Within r2SCAN+rVV10, hexagonal HfMoS₂Te₂ in P6̄m2, hexagonal is found to have a unit-cell volume of 142.8 Å³, a number of formula units Z of 1 and a volume per atom of 23.79 Å³.
MnN in P-62m was studied in hybrid DFT (HSE06) (remark: doubtful), where its unit-cell volume equals 64.96 Å³, its number of formula units Z equals 3 and its volume per atom equals 10.83 Å³.
hexagonal TiRhAs in P6̄2m, hexagonal was studied in MS-PBEl, where its unit-cell volume equals 134.6 Å³ and its number of atoms in the cell equals 9.
Within r2SCANh, Th2S3-type Ti₂O₃ in Pnma, orthorhombic is found to have a unit-cell volume (Z = 4) of 178.4 Å³.
orthorhombic Tl₂Cu₂SnS₄ in C222, orthorhombic was studied in HSEsol, where its unit-cell volume (18 atoms) equals 409.3 Å³.
orthorhombic In₃AlSb₄ in Amm2, orthorhombic was studied in PET-MAD-S 1.6 (machine-learned potential), where its unit-cell volume equals 536.6 Å³, its number of formula units Z equals 2 and its volume per atom equals 33.54 Å³.
Within CHGNet 0.3.0 (machine-learned potential), Ti2CSn MAX phase in P63/mmc is found to have a unit-cell volume of 121.9 Å³, a number of atoms in the cell of 8 and a volume per atom of 15.24 Å³.
Mo2S5 in R-3m was studied in r2SCAN+rVV10, where its unit-cell volume (hexagonal axes) equals 391.0 Å³ and its number of formula units Z equals 3.
Within PET-OMAD-S (machine-learned potential), orthorhombic CdHg₄SSe₄ in Imm2, orthorhombic is found to have a unit-cell volume of 559.1 Å³ and a number of formula units Z of 2.
Within DFT (r2SCAN), monoclinic W₆C₅ in C2/m, monoclinic is found to have a unit-cell volume (22 atoms) of 241.5 Å³.
tetragonal V₄CrSe₄ in I4/m, tetragonal was studied in PET-OMat-S (machine-learned potential), where its unit-cell volume (18 atoms) equals 302.1 Å³.
Ba2SrWO6 in Fm-3m was studied in optB88-vdW, where its unit-cell volume (40 atoms) equals 650.3 Å³.
Within DFT-PBEsol, trigonal SrAg₂S₂ in P3̄m1, trigonal is found to have a unit-cell volume (Z = 1) of 106.4 Å³.
Within r2SCANh, rhombohedral InF₃ in R3̄c, rhombohedral is found to have a unit-cell volume (hexagonal axes) of 357.6 Å³ and a number of formula units Z of 6.
Within DFT-PBE, tetragonal Pb₂HfTiO₆ in P4mm, tetragonal is found to have a unit-cell volume of 138.9 Å³, a number of atoms in the cell of 10 and a volume per atom of 13.89 Å³.
Within PET-OMAD-S (machine-learned potential), cubic RhRuAl₂ in Fm3̄m, cubic is found to have a unit-cell volume (16 atoms) of 209.2 Å³.
AuGaO2 in R-3m was studied in hybrid DFT (HSE06), where its unit-cell volume (hexagonal axes, 12 atoms) equals 144.4 Å³.
Within DFT-PBE, cubic Hf₄Os₇Ge₆ in Im3̄m, cubic is found to have a unit-cell volume (Z = 2) of 548.8 Å³.
Within PBE+U, monoclinic YV₃Fe₄O₁₂ in C2/m, monoclinic is found to have a unit-cell volume (Z = 2) of 431.6 Å³.
Within r2SCAN+rVV10, orthorhombic RbK₂NaCl₄ in Cmcm, orthorhombic is found to have a unit-cell volume of 987.8 Å³ and a number of formula units Z of 4.
Within DFT (r2SCAN), rhombohedral AgRu₃O₁₂ in R3c, rhombohedral is found to have a unit-cell volume (hexagonal axes) of 2039 Å³ and a number of atoms in the cell of 96.
orthorhombic Cs₂Pb₂Cl₃Br₃ in Pmm2, orthorhombic was studied in DFT-PBEsol, where its unit-cell volume equals 380.6 Å³, its number of formula units Z equals 1 and its volume per atom equals 38.06 Å³.
Within rev-vdW-DF2, monoclinic TlInTeSe in Cm, monoclinic is found to have a unit-cell volume of 538.6 Å³, a number of formula units Z of 4 and a volume per atom of 33.66 Å³.
orthorhombic TiNbSi₄ in F222, orthorhombic was studied in DFT-PBE, where its unit-cell volume (Z = 4) equals 347.2 Å³.
rhombohedral LiCaF₃ in R3̄c, rhombohedral was studied in DFT-PBE, where its unit-cell volume (hexagonal axes) equals 423.3 Å³ and its number of atoms in the cell equals 30.
Within DFT-PBEsol, Si in Ia-3 is found to have a unit-cell volume of 287.3 Å³ and a number of atoms in the cell of 16.
orthorhombic MnFe(PO₄)₂ in Pmc2₁, orthorhombic was studied in r2SCAN+U, where its unit-cell volume equals 273.8 Å³ and its number of formula units Z equals 2.
Within DFT-PBEsol, cubic PtTi₇ in Fm3̄m, cubic is found to have a unit-cell volume (Z = 4) of 517.8 Å³.
beta-cristobalite SiO2 in I-42d was studied in DFT-PBEsol, where its unit-cell volume equals 181.9 Å³ and its number of atoms in the cell equals 12.
Within vdW-DF-cx, cubic ZrHg₃ in Pm3̄m, cubic is found to have a unit-cell volume (4 atoms) of 84.04 Å³.
orthorhombic NbV₂Si₆ in C222, orthorhombic was studied in DFT-PBE, where its unit-cell volume equals 243.8 Å³, its number of formula units Z equals 2 and its volume per atom equals 13.55 Å³.
SnCdS2 in P-3m1 was studied in DFT (r2SCAN), where its unit-cell volume equals 91.27 Å³ and its number of formula units Z equals 1.